Simulation summary

| crystal | symmetry | functional | remark | result |
|---|---|---|---|---|
| CGeSi$_4$ | Imm2, orthorhombic | PET-OMat-S (machine-learned potential) | - | unit cell volume (12 atoms) 204.2 Å³; volume per atom 17.02 Å³ |
| Ni$_4$Si | I4/m, tetragonal | r2SCAN | - | unit cell volume (Z = 2) 104.2 Å³ |
| Lu$_2$WO$_6$ | P2/c, monoclinic | HSE06 | - | unit cell volume (36 atoms) 431.3 Å³ |
| NaInSnCl$_4$ | P2$_1$/m, monoclinic | r²SCAN+rVV10 | - | unit cell volume (Z = 2) 427.3 Å³ |
| Li$_2$HgGeS$_2$Se$_2$ | Fmm2, orthorhombic | CHGNet 0.3.0 (machine-learned potential) | - | unit cell volume (Z = 4) 774.7 Å³ |
| WMoSe$_2$S$_2$ | P1, triclinic | HSE06+D3(BJ) | - | unit cell volume 213.7 Å³; number of formula units Z 2 |
| V$_6$CuNi | Pm$\bar{3}$, cubic | PBEsol | - | unit cell volume (Z = 1) 99.14 Å³; volume per atom 12.39 Å³ |
| Y$_4$Zr$_3$O$_{12}$ | P$\bar{1}$, triclinic | HSE06 | - | unit cell volume 250.0 Å³; number of formula units Z 1 |
| Sr$_2$CuAg | P4/mmm, tetragonal | r2SCAN | - | unit cell volume 111.9 Å³; number of formula units Z 1 |
| SrAgAuSnS4 | C2 | AM05 | - | unit cell volume (16 atoms) 391.8 Å³ |
| LuMn$_2$AlAs | I4mm, tetragonal | SevenNet-0 (machine-learned potential) | - | unit cell volume (Z = 2) 162.5 Å³ |
| In$_6$Al$_2$Sb$_5$PAs$_2$ | Imm2, orthorhombic | PBEsol | - | unit cell volume (32 atoms) 971.3 Å³; volume per atom 30.35 Å³ |
| CuGaO$_3$ | R$\bar{3}$, rhombohedral | r2SCAN | - | unit cell volume (hexagonal axes, 30 atoms) 287.4 Å³ |
| GaOF | Pnma | optB86b-vdW | - | unit cell volume 139.1 Å³; number of atoms in the cell 12 |
| PdBr$_2$ (palladium(II) bromide) | Pnma, orthorhombic | r2SCAN | - | unit cell volume (Z = 4) 351.5 Å³; volume per atom 29.29 Å³ |
| LiSnSe$_2$ | R$\bar{3}$m, rhombohedral | HSE06 | - | unit cell volume (hexagonal axes) 263.0 Å³; number of formula units Z 3; volume per atom 21.92 Å³ |
| Ba$_2$BiSbO$_6$ | R$\bar{3}$, rhombohedral | SevenNet-0 (machine-learned potential) | - | unit cell volume (hexagonal axes, Z = 3) 487.5 Å³; volume per atom 16.25 Å³ |
| Al$_4$Se$_3$Po$_2$ | C2/m, monoclinic | HSE06 | - | unit cell volume (Z = 2) 422.0 Å³ |
| VReP2 | P-3m1 | r²SCAN+SOC | - | unit cell volume (Z = 1) 54.08 Å³ |
| W$_2$MoZrS$_8$ | P$\bar{6}$m2, hexagonal | GFN1-xTB (tight binding) | doubtful: it relaxed to a cell whose proportions differ from the given one's by over 8% | unit cell volume 218.0 Å³; number of formula units Z 1 |
| P$_2$Se$_3$ (diphosphorus triselenide) | Cm, monoclinic | vdW-DF3-opt2 | - | unit cell volume 246.8 Å³; number of formula units Z 2 |
| SnHg$_3$Se$_2$Te$_2$ | Fmm2, orthorhombic | LDA | - | unit cell volume (Z = 4) 812.7 Å³ |
| Ti3VIn2N2 | P3m1 | r2SCAN | - | unit cell volume (Z = 1) 112.2 Å³ |
| MgIrSb | F-43m | PBE | - | unit cell volume (12 atoms) 246.6 Å³ |
| BaCaZr$_2$O$_6$ | Amm2, orthorhombic | LDA | - | unit cell volume 280.9 Å³; number of formula units Z 2 |
| LaAu3C3 | C2/m | r2SCAN | - | unit cell volume (112 atoms) 1954 Å³ |
| Cs$_3$Rh$_2$Br$_9$ | P6$_3$/mmc, hexagonal | r²SCAN+rVV10 | - | unit cell volume 891.2 Å³; number of atoms in the cell 28 |
| marcasite-type ruthenium diarsenide | Pnnm, orthorhombic | PET-OMat-S+D3(BJ) (machine-learned potential) | - | unit cell volume (6 atoms) 99.83 Å³ |
| RuIrGaSi | F$\bar{4}$3m, cubic | r2SCAN | - | unit cell volume 209.8 Å³; number of atoms in the cell 16; volume per atom 13.11 Å³ |
| TiWSi$_4$ | F222, orthorhombic | PBEsol | - | unit cell volume 324.8 Å³; number of atoms in the cell 24 |
| Sr$_2$CrVN$_5$ | Cc, monoclinic | r2SCAN | - | unit cell volume (36 atoms) 531.7 Å³; volume per atom 14.77 Å³ |
| CoSe | P63/mmc | PBEsol | - | unit cell volume 55.76 Å³; number of atoms in the cell 4 |